Calculated properties

compound  space group  functional  result
monoclinic Sn4Zr3La2  #14  r2SCAN  shortest Zr–Sn bond length 2.90 Å; shortest La–Sn bond length 3.20 Å
orthorhombic TiAgNa2F8  #65  r2SCAN  shortest Ti–F bond length 1.86 Å; shortest Ag–F bond length 2.00 Å; shortest Na–F bond length 2.24 Å
triclinic Zn3Au2Cu6  #2  r2SCAN  first-neighbor distance r(Zn–Zn) 2.46 Å; first-neighbor distance r(Cu–Cu) 2.48 Å; shortest Cu–Au bond length 2.58 Å
tetragonal PdRhTi2  #123  r2SCAN  shortest Ti–Pd bond length 2.73 Å; shortest Ti–Rh bond length 2.73 Å
triclinic BaMn2P4O14  #2  r2SCAN+U  shortest P–O bond length 1.48 Å; shortest Mn–O bond length 1.92 Å; shortest Ba–O bond length 2.76 Å
rhombohedral AlMnTa  #166  r2SCAN  first-neighbor distance r(Mn–Mn) 2.41 Å; shortest Mn–Al bond length 2.47 Å; first-neighbor distance r(Al–Al) 2.50 Å; shortest Ta–Mn bond length 2.90 Å; shortest Ta–Al bond length 2.92 Å
orthorhombic CrMgB14  #74  r2SCAN  first-neighbor distance r(B–B) 1.72 Å; shortest Cr–B bond length 2.14 Å; shortest Mg–B bond length 2.38 Å
C15H15NSe2  P-1  r2SCAN+rVV10  shortest C–H bond length 1.08 Å; shortest C–N bond length 1.33 Å; first-neighbor distance r(C–C) 1.39 Å; shortest C–Se bond length 1.96 Å
tetragonal Ga5CrY  #123  r2SCAN  shortest Cr–Ga bond length 2.55 Å; first-neighbor distance r(Ga–Ga) 2.75 Å; shortest Y–Ga bond length 3.01 Å
tetragonal InCo2MnC  #123  r2SCAN  shortest Co–C bond length 1.96 Å; shortest Mn–C bond length 1.97 Å; shortest Mn–In bond length 2.77 Å
tetragonal PtIr2Co  #99  r2SCAN  shortest Co–Ir bond length 2.62 Å; shortest Co–Pt bond length 2.65 Å; first-neighbor distance r(Ir–Ir) 2.68 Å
orthorhombic Ni3Sc2Si2  #55  r2SCAN  shortest Ni–Si bond length 2.31 Å; shortest Sc–Si bond length 2.72 Å